Q: What does SevenNet-0 (machine-learned potential) give for AgEuSF (space group P4/nmm)?
A: The Hill-averaged shear modulus GH is 21.44 GPa, the Hill Young's modulus EH is 57.84 GPa, the single-crystal elastic constant C11 is 105.8 GPa, the single-crystal elastic constant C12 is 48.90 GPa, the single-crystal elastic constant C13 is 47.27 GPa and the single-crystal elastic constant C33 is 81.26 GPa.

Task: estimate the MACE-MPA-0 (machine-learned potential) result for AlAuSiSe₄ (space group I-4).
Answer: Hill-averaged shear modulus GH 16.23 GPa, Hill Young's modulus EH 42.55 GPa, single-crystal elastic constant C11 54.65 GPa, single-crystal elastic constant C12 25.95 GPa, single-crystal elastic constant C13 31.72 GPa and single-crystal elastic constant C33 50.25 GPa

Q: What does PET-MAD-S 1.6 (machine-learned potential) give for ordered KAuSe₀.₇₅S₀.₂₅ (space group Pm)?
A: The Hill-averaged shear modulus GH is 4.35 GPa, the Hill Young's modulus EH is 11.60 GPa, the highest phonon frequency at q = 0 for the cell used in the calculation is 322.4 cm⁻¹, the mixing enthalpy with respect to Pnma KAuS and Pnma KAuSe is 0.597 meV per atom, the Poisson's ratio (Hill) is 0.332 and the longitudinal sound speed in the polycrystalline material is 1.837 km s⁻¹.

Task: estimate the PET-OMat-S (machine-learned potential) result for Cs4Au2SbP (space group Amm2).
Answer: Hill-averaged shear modulus GH 3.71 GPa, Hill Young's modulus EH 10.17 GPa, Poisson's ratio (Hill) 0.371, longitudinal sound speed in the polycrystalline material 1.813 km s⁻¹, S-wave velocity of the polycrystalline material 0.821 km s⁻¹ and elastic-constant Debye temperature TD 80.13 K

Q: What does DFT-PBEsol give for BiTh (space group P6₃/mmc)?
A: The Hill-averaged shear modulus GH is 25.80 GPa, the Hill Young's modulus EH is 69.10 GPa, the ΔE relative to the CsCl-type structure is 94.97 meV per atom, the Poisson's ratio (Hill) is 0.339, the longitudinal sound speed in the polycrystalline material is 3.134 km s⁻¹ and the S-wave velocity of the polycrystalline material is 1.545 km s⁻¹.

Task: estimate the PET-OMAD-S+D3(BJ) (machine-learned potential) result for In4SnGeS2 (space group I-4).
Answer: Hill-averaged shear modulus GH 15.97 GPa, Hill Young's modulus EH 43.20 GPa, highest phonon frequency at q = 0 for the cell used in the calculation 247.7 cm⁻¹, mixing enthalpy with respect to I-42d In₂SnS and I-42d In₂GeS 5.489 meV per atom, Poisson's ratio (Hill) 0.353 and longitudinal sound speed in the polycrystalline material 3.645 km s⁻¹

Task: estimate the PET-OMat-S (machine-learned potential) result for RhSmP (space group I4₁md).
Answer: Hill-averaged shear modulus GH 34.46 GPa, Hill Young's modulus EH 94.83 GPa, single-crystal elastic constant C11 155.6 GPa, single-crystal elastic constant C12 95.52 GPa, single-crystal elastic constant C13 118.2 GPa and single-crystal elastic constant C33 197.9 GPa

Q: What does PET-OMat-S (machine-learned potential) give for Ni₃PdPt₃Fe₇ (space group P4mm)?
A: The Hill-averaged shear modulus GH is 98.65 GPa, the Hill Young's modulus EH is 249.7 GPa, the single-crystal elastic constant C11 is 351.8 GPa, the single-crystal elastic constant C12 is 46.84 GPa, the single-crystal elastic constant C13 is 133.5 GPa and the single-crystal elastic constant C33 is 264.9 GPa.

Q: What does PET-OMat-S+D3(BJ) (machine-learned potential) give for ordered Ga₀.₄Al₀.₆Bi (space group I-4m2)?
A: The Hill-averaged shear modulus GH is 20.57 GPa, the Hill Young's modulus EH is 52.96 GPa, the single-crystal elastic constant C11 is 74.00 GPa, the single-crystal elastic constant C12 is 18.35 GPa, the single-crystal elastic constant C13 is 32.62 GPa and the single-crystal elastic constant C33 is 58.73 GPa.

Task: estimate the PET-OMat-S (machine-learned potential) result for Pt₃Co₇Fe₄ (space group P4mm).
Answer: Hill-averaged shear modulus GH 78.58 GPa, Hill Young's modulus EH 206.3 GPa, single-crystal elastic constant C11 261.2 GPa, single-crystal elastic constant C12 124.0 GPa, single-crystal elastic constant C13 163.5 GPa and single-crystal elastic constant C33 225.6 GPa

Q: What does MACE-MPA-0 (machine-learned potential) give for Al₅Ru (space group P-3m1)?
A: The Hill-averaged shear modulus GH is 40.34 GPa, the Hill Young's modulus EH is 105.5 GPa, the single-crystal elastic constant C11 is 158.1 GPa, the single-crystal elastic constant C12 is 60.86 GPa, the single-crystal elastic constant C13 is 61.27 GPa and the single-crystal elastic constant C33 is 141.7 GPa.

Task: estimate the DFT-PBEsol result for Sc₂ZnGeN₄ (space group I-42m) (with the lattice vectors of ZnGa₂GeN₄).
Answer: Hill-averaged shear modulus GH 26.23 GPa, Hill Young's modulus EH 76.05 GPa, single-crystal elastic constant C11 268.8 GPa, single-crystal elastic constant C12 254.5 GPa and single-crystal elastic constant C13 236.1 GPa

Q: What does DFT-PBEsol give for ordered Ga₀.₈₇₅Al₀.₁₂₅As₀.₈₇₅Sb₀.₁₂₅ (space group R3m)?
A: The Hill-averaged shear modulus GH is 39.27 GPa, the Hill Young's modulus EH is 98.37 GPa, the single-crystal elastic constant C11 is 124.4 GPa, the single-crystal elastic constant C12 is 41.34 GPa, the single-crystal elastic constant C13 is 32.64 GPa and the single-crystal elastic constant C33 is 134.2 GPa.

Q: What does DFT-PBEsol give for BiAgCuKCl₆ (space group R3)?
A: The Hill-averaged shear modulus GH is 3.98 GPa, the Hill Young's modulus EH is 10.87 GPa, the highest phonon frequency at q = 0 for the cell used in the calculation is 266.0 cm⁻¹, the Poisson's ratio (Hill) is 0.366, the longitudinal sound speed in the polycrystalline material is 2.274 km s⁻¹ and the S-wave velocity of the polycrystalline material is 1.046 km s⁻¹.

Q: What does SevenNet-l3i5 (machine-learned potential) give for MoRu3Si4 (space group R3)?
A: The Hill-averaged shear modulus GH is 60.46 GPa, the Hill Young's modulus EH is 160.1 GPa, the single-crystal elastic constant C11 is 260.9 GPa, the single-crystal elastic constant C12 is 131.6 GPa, the single-crystal elastic constant C13 is 84.75 GPa and the single-crystal elastic constant C33 is 245.7 GPa.

Q: What does MACE-MPA-0 (machine-learned potential) give for ordered Cs₁.₅Li₁.₅P (space group R-3m)?
A: The Hill-averaged shear modulus GH is 6.20 GPa, the Hill Young's modulus EH is 16.65 GPa, the single-crystal elastic constant C11 is 27.00 GPa, the single-crystal elastic constant C12 is 11.23 GPa, the single-crystal elastic constant C13 is 14.19 GPa and the single-crystal elastic constant C33 is 24.40 GPa.